DFT (r2SCAN) gives KSb(BO3)2 (R-3c) a calculated least direct gap of 4.84 eV.